DFT results

orthorhombic In4GaBi intermetallic in Immm; r2SCAN; interband imaginary permittivity ε″ at 3 eV 8.7; interband imaginary permittivity ε″ at 5 eV 1.9